At the HSE06 level, Gd2SnS5 (Pbam) shows an electronic permittivity of 8.21, a refractive index of 2.87, a birefringence of 0.127, a reflectance below the gap of 0.233 and an electronic polarisability of 28.6 Å³ per formula unit.
At the HSE06 level, Ba2FeSbO6 (Fm-3m, cubic) shows an electronic permittivity of 4.65, a refractive index of 2.16, a birefringence of 0.000, a reflectance below the gap of 0.134 and an electronic polarisability of 17.5 Å³ per formula unit.
According to r2SCAN, BaGa2O3S (Imm2, orthorhombic) has an electronic permittivity of 3.77, an ionic permittivity of 8.03, a refractive index of 1.94, a birefringence of 0.040, a reflectance below the gap of 0.102 and an electronic polarisability of 14.0 Å³ per formula unit.
According to HSE06, ScIn(PO4)2 (I-4m2, tetragonal) has an electronic permittivity of 3.25, a refractive index of 1.80, a birefringence of 0.096, a reflectance below the gap of 0.082 and an electronic polarisability of 13.2 Å³ per formula unit.
At the HSE06 level, CaCuMgF6 (P-31c, trigonal) shows an electronic permittivity of 2.08, a refractive index of 1.44, a birefringence of 0.020, a reflectance below the gap of 0.033 and an electronic polarisability of 7.20 Å³ per formula unit.
According to HSE06, Cu2AlCrO4 (P-3m1, trigonal) has an electronic permittivity of 5.10, a refractive index of 2.26, a birefringence of 0.275, a reflectance below the gap of 0.149 and an electronic polarisability of 11.4 Å³ per formula unit.
According to r²SCAN+U and HSE06, CoTeO4 (P2_1/c, monoclinic) has an electronic permittivity of 4.36, an ionic permittivity of 7.45, a refractive index of 2.09, a birefringence of 0.094, a reflectance below the gap of 0.124 and an electronic polarisability of 8.49 Å³ per formula unit.
At the HSE06 level, SrGaAsO (P63mc) shows an electronic permittivity of 6.72, a refractive index of 2.59, a birefringence of 0.628, a reflectance below the gap of 0.196 and an electronic polarisability of 13.0 Å³ per formula unit.